Simulation summary

cubic perovskite lanthanum iron oxide by rVV10+U → unit cell volume (Z = 1) 62.95 Å³
WTiLi₂O₆ (space group R3, no. 146) by PET-OMat-S (machine-learned potential) → unit cell volume (hexagonal axes) 328.8 Å³, number of atoms in the cell 30, volume per atom 10.96 Å³
FeGe2 (space group Fmmm) by DFT (PBEsol) → unit cell volume 331.5 Å³, number of atoms in the cell 24
AgAuPdCa (space group I4̄m2, no. 119) by r2SCAN+SOC → unit cell volume (8 atoms) 149.0 Å³, volume per atom 18.63 Å³
SnZrSe₄ (space group P2/m, no. 10) by vdW-DF-cx → unit cell volume 158.9 Å³, number of formula units Z 1
copper zinc tin sulphide (space group Pmc2₁, no. 26) by DFT (PBEsol) → unit cell volume (16 atoms) 313.2 Å³
V₆CSb (space group R3̄, no. 148) by DFT (PBEsol) → unit cell volume (hexagonal axes, 24 atoms) 312.3 Å³, volume per atom 13.01 Å³
Cs2TaOI4Br (space group I4mm) by r2SCAN+D3(BJ)-ATM → unit cell volume 723.2 Å³, number of formula units Z 2
Fe₂LaSrO₆ (space group R32, no. 155) by DFT (PBEsol) → unit cell volume (hexagonal axes) 330.3 Å³, number of formula units Z 3
AuIn2Pd2Sb (space group R-3m) by DFT (r2SCAN) → unit cell volume (hexagonal axes, Z = 3) 369.5 Å³, volume per atom 20.53 Å³
BiTeS3 (space group P21/m) by r2SCAN+rVV10 → unit cell volume (Z = 2) 280.2 Å³
CoSrO₂ (space group P4/mmm, no. 123) by DFT (PBE) → unit cell volume 53.29 Å³, number of atoms in the cell 4, volume per atom 13.32 Å³